Simulation summary

With DFT (LDA), we obtain for wurtzite ZnO (P63mc) an electron band mass of 0.15 mₑ. Experiment gives it an electron mass of 0.28 m_e (hexagonal (C6v), single crystal).
With DFT (LDA), we obtain for tetragonal PtS (-2.25% [001] uniaxial strain, lateral dimensions fixed) (remark: doubtful) an electron band mass of 0.31 mₑ.
Calculations on rock-salt CsF (Fm-3m) with DFT-PBE yield an electron band mass of 0.43 mₑ.
Calculations on AlB4N5 (R3m) with DFT-PBE yield an electron band mass of 0.51 mₑ.
With r2SCAN+rVV10, we obtain for Tl<sub>2</sub>ZnSe<sub>2</sub> (P-4m2) an electron band mass of 0.25 mₑ.
With PBE+D3, we obtain for GaAlBP<sub>3</sub> (P3m1) an electron band mass of 0.43 mₑ.
With DFT-PBE, we obtain for AlBP<sub>2</sub> (P3m1) (biaxially strained by +0.5% in the (11-20) plane) an electron band mass of 0.29 mₑ.
Calculations on Ga<sub>3</sub>AlSb<sub>4</sub> (P-43m) with DFT (LDA) (remark: doubtful) yield an electron band mass of 0.03 mₑ.
With DFT (LDA), we obtain for rock-salt SrS (biaxially strained by +2.4% in the (001) plane) (remark: doubtful) an electron band mass of 0.41 mₑ.
Calculations on HgGe<sub>2</sub>Br<sub>6</sub> (P-3m1) with rSCAN yield an electron band mass of 0.63 mₑ.
Calculations on KLaZr<sub>2</sub>O<sub>6</sub> (Pmma) (biaxially strained by -0.75% in the (001) plane) with DFT-PBE (remark: doubtful) yield an electron band mass of 0.74 mₑ.
With PBEsol+D3(BJ), we obtain for CsRbO6Br2 (R3m) an electron band mass of 0.87 mₑ.
Calculations on B<sub>2</sub>PSb (R3m) with PBE+D3(BJ) yield an electron band mass of 0.30 mₑ.
With r2SCAN+rVV10, we obtain for Sn<sub>2</sub>OS (P4/nmm) an electron band mass of 0.41 mₑ.
Calculations on In<sub>4</sub>SiO<sub>4</sub> (I4<sub>1</sub>/a) with DFT-r2SCAN yield an electron band mass of 0.39 mₑ.
Calculations on antifluorite Rb2S (Fm-3m) (+2.25% uniaxial strain along [001], other dimensions held) with DFT-PBEsol yield an electron band mass of 0.34 mₑ.
With DFT-r2SCAN, we obtain for CaCdO<sub>2</sub> (R-3m) an electron band mass of 0.32 mₑ.
With WC, we obtain for Cd<sub>2</sub>SSe (P-4m2) (biaxially strained by -1.6% in the (001) plane) an electron band mass of 0.07 mₑ.
Calculations on GeSiC<sub>2</sub> (P-4m2) (+1% [001] uniaxial strain) with GFN1-xTB (tight binding) yield an electron band mass of 0.39 mₑ.
Calculations on BaPbTi<sub>2</sub>O<sub>6</sub> (Pmm2) (1:1 superlattice) with GLLB-SC yield an electron band mass of 0.94 mₑ.
Calculations on Sn<sub>2</sub>SeS (Pmn2<sub>1</sub>) with DFT-r2SCAN yield an electron band mass of 0.19 mₑ.
With r2SCAN+rVV10, we obtain for Ag<sub>3</sub>In<sub>3</sub>Te<sub>4</sub>I<sub>4</sub> (P-4) an electron band mass of 0.19 mₑ.
Calculations on HfNiGe (F-43m) (biaxially strained by -3.6% in the (001) plane) with DFT-PBEsol yield an electron band mass of 0.66 mₑ.
Calculations on cubic SrF<sub>2</sub> (biaxially strained by -0.75% in the (110) plane) with WC yield an electron band mass of 0.51 mₑ.
Calculations on MgGeO<sub>3</sub> (R-3c) with mBJ yield an electron band mass of 0.44 mₑ.
Calculations on Mg<sub>2</sub>ZnO<sub>3</sub> (I4/mmm) (+2.25% equibiaxial strain in (001), other strain components zero) with DFT-PBE yield an electron band mass of 0.28 mₑ.
With vdW-DF-cx, we obtain for K2NaRhF6 (Fm-3m) an electron band mass of 1.92 mₑ.
Calculations on zinc-blende GaP (F-43m) (-1% biaxial strain in the (001) plane) with DFT-r2SCAN yield an electron band mass of 0.31 mₑ. In experiments on unstrained GaP (F-43m), the electron mass is 0.35 m_e (298 K).
Calculations on chalcopyrite-type LiPN<sub>2</sub> (-1% [100] uniaxial strain) with DFT-r2SCAN yield an electron band mass of 0.44 mₑ.
With rSCAN, we obtain for Pb<sub>2</sub>ZrTiO<sub>6</sub> (P4/mmm) (initial space group P4/mmm) (remark: doubtful) an electron band mass of 0.79 mₑ.
Calculations on ScAlN<sub>2</sub> (P4/mmm) (+3.6% [110] uniaxial strain) with DFT-PBEsol yield an electron band mass of 0.23 mₑ.
Calculations on Mg<sub>2</sub>Zn<sub>2</sub>S<sub>3</sub>Se (Cm) (2:2 superlattice) with GLLB-SC yield an electron band mass of 0.24 mₑ.